According to CAM-B3LYP+SOC, BaSrCa$_{2}$Sn$_{2}$ (Pmn2$_{1}$) has a unit-cell volume (12 atoms) of 439.1 Å³ and a volume per atom of 36.59 Å³. At the DFT-LDA level, La$_{4}$Te$_{3}$SeS$_{2}$ (Pm) shows a unit-cell volume of 326.8 Å³ and a number of atoms in the cell of 10. According to MACE-MPA-0 (machine-learned potential), Ti$_{8}$MoWCo$_{6}$ (I4/mmm) has a unit-cell volume of 444.3 Å³ and a number of formula units Z of 2. At the r2SCAN meta-GGA level, LiMg$_{5}$Ga$_{3}$ (P6$_{3}$/mcm) shows a unit-cell volume of 345.6 Å³ and a number of formula units Z of 2. According to CHGNet 0.3.0 (machine-learned potential), K$_{2}$BaSi$_{4}$ (Ima2) (remark: doubtful: it relaxed to a cell whose proportions differ from the given one's by over 8%) has a unit-cell volume of 1703 Å³ and a number of formula units Z of 8. At the MACE-MPA-0 (machine-learned potential) level, Mn$_{4}$C$_{2}$PSe (P$\bar{6}$m2) shows a unit-cell volume of 88.28 Å³ and a number of atoms in the cell of 8. According to r2SCAN meta-GGA, Sc$_{4}$SeS$_{3}$ (Pm$\bar{3}$m) has a unit-cell volume (8 atoms) of 146.9 Å³ and a volume per atom of 18.36 Å³. According to SevenNet-l3i5 (machine-learned potential), Ga2GeSiO7 (Cm) (remark: doubtful: it relaxed to a cell whose proportions differ from the given one's by over 8%) has a unit-cell volume of 251.3 Å³ and a number of formula units Z of 2. At the SevenNet-l3i5 (machine-learned potential) level, zincblende gallium nitride (F$\bar{4}$3m) shows a unit-cell volume of 94.09 Å³ and a number of formula units Z of 4. According to GGA-PBE, FeCoPt$_{2}$ (Pmmm) has a unit-cell volume of 52.87 Å³, a number of formula units Z of 1 and a volume per atom of 13.22 Å³. At the r2SCAN+rVV10 level, Mg3SiTe (P4/nmm) shows a unit-cell volume (Z = 2) of 254.6 Å³. According to r2SCAN meta-GGA, cubic barium titanate has a unit-cell volume (Z = 1) of 63.71 Å³ and a volume per atom of 12.74 Å³. According to HSE06 hybrid DFT, Fe$_{3}$GaPb$_{2}$ (P6/mmm) has a unit-cell volume (Z = 1) of 118.3 Å³. According to r2SCAN meta-GGA, Sc$_{3}$VO (P4/mmm) has a unit-cell volume of 87.85 Å³ and a number of atoms in the cell of 5. At the GGA-PBEsol level, Ra2SrAl2As4 (C2/m) shows a unit-cell volume (Z = 2) of 512.9 Å³ and a volume per atom of 28.49 Å³. According to GGA-PBE, PrCr4Ge2 (P42/mnm) has a unit-cell volume of 226.7 Å³, a number of atoms in the cell of 14 and a volume per atom of 16.19 Å³. According to r2SCAN meta-GGA, monoclinic WO3 (P21/c) has a unit-cell volume of 429.1 Å³, a number of formula units Z of 8 and a volume per atom of 13.41 Å³. At the DFT-LDA level, CoV$_{2}$S$_{2}$Se$_{2}$ (Cm) shows a unit-cell volume (Z = 2) of 202.8 Å³ and a volume per atom of 14.49 Å³. At the AM05 level, NaSnH (P21/m) shows a unit-cell volume (6 atoms) of 129.4 Å³ and a volume per atom of 21.57 Å³. According to r2SCAN+D3(BJ)-ATM, indium niobate (InNbO$_{4}$) (Pnc2) has a unit-cell volume (Z = 2) of 145.0 Å³. At the GGA-PBEsol level, Ba2HfZrO6 (P4/mmm) shows a unit-cell volume of 145.4 Å³ and a number of atoms in the cell of 10. At the r2SCAN meta-GGA level, MgGa$_{2}$SiN$_{4}$ (Pmn2$_{1}$) shows a unit-cell volume of 175.7 Å³ and a number of formula units Z of 2. At the r2SCAN meta-GGA level, Li$_{4}$Mg$_{2}$GaAl (P$\bar{4}$m2) shows a unit-cell volume of 141.2 Å³ and a number of formula units Z of 1. At the PET-OMat-S+D3(BJ) (machine-learned potential) level, AlInGaB$_{3}$N$_{3}$P$_{3}$ (P3) shows a unit-cell volume (Z = 1) of 146.8 Å³ and a volume per atom of 12.24 Å³. According to GGA-PBEsol, CoIrSb2O8 (P-1) has a unit-cell volume (12 atoms) of 134.1 Å³ and a volume per atom of 11.18 Å³. At the PET-OMat-S (machine-learned potential) level, TiV$_{5}$S$_{6}$ (P$\bar{3}$1m) shows a unit-cell volume of 162.9 Å³ and a number of formula units Z of 1. At the r2SCAN meta-GGA level, Hf$_{5}$C$_{4}$O (Immm) shows a unit-cell volume of 247.7 Å³, a number of formula units Z of 2 and a volume per atom of 12.38 Å³. According to r2SCAN meta-GGA, CsCuU$_{2}$V$_{2}$O$_{12}$ (Pc) has a unit-cell volume of 616.3 Å³ and a number of formula units Z of 2. At the r2SCAN meta-GGA level, CuAl7 (P4/mmm) shows a unit-cell volume of 122.2 Å³ and a number of atoms in the cell of 8. According to r2SCAN+SOC, WRu$_{2}$Cu (Ama2) has a unit-cell volume of 217.5 Å³ and a number of atoms in the cell of 16. At the PET-OMAD-S (machine-learned potential) level, AlB2-type titanium diboride shows a unit-cell volume of 25.12 Å³ and a number of atoms in the cell of 3. At the r2SCAN meta-GGA level, LiCu2Ge (Fm-3m) shows a unit-cell volume of 198.6 Å³ and a number of atoms in the cell of 16.